formula; symmetry; system; method; result
Bi2O2(SO4); C2/c; substitutional Pb impurity at the Bi site (Pb_Bi), under the most favorable growth conditions for the defect; r²SCAN with HSE06 band edges; "formation energy E_f of the defect with charge +1 for a Fermi level at the top of the valence band 0.16 eV; formation energy E_f of the defect with charge -1 for a Fermi level at the top of the valence band 2.07 eV"
Dy3CuGeSe7; P6_3; substitutional Ni impurity at the Cu site (Ni_Cu), under the most favorable growth conditions for the defect; r²SCAN with HSE06 band edges; "formation energy E_f of the defect with charge +3 for a Fermi level at the top of the valence band 0.23 eV; formation energy E_f of the defect with charge +2 for a Fermi level at the top of the valence band 0.03 eV; formation energy E_f of the defect with charge +1 for a Fermi level at the top of the valence band -0.03 eV; formation energy E_f of the defect with charge 0 for a Fermi level at the top of the valence band 0.93 eV; formation energy E_f of the defect with charge -1 for a Fermi level at the top of the valence band 2.34 eV"
CoBO3; R-3c; substitutional Al impurity at the B site (Al_B), assuming phase equilibrium with the bulk decomposition products; r²SCAN with HSE06 band edges; "formation energy E_f of the defect with charge +2 for a Fermi level at the top of the valence band 0.91 eV; formation energy E_f of the defect with charge +1 for a Fermi level at the top of the valence band 0.46 eV; formation energy E_f of the defect with charge 0 for a Fermi level at the top of the valence band 1.82 eV; formation energy E_f of the defect with charge -1 for a Fermi level at the top of the valence band 3.87 eV"
Nb2Pd3Se8; Pbam; interstitial Nb, in the growth that favours it most; r²SCAN with HSE06 band edges; "formation energy E_f of the defect with charge +4 for a Fermi level at the top of the valence band 0.66 eV; formation energy E_f of the defect with charge +3 for a Fermi level at the top of the valence band 0.61 eV"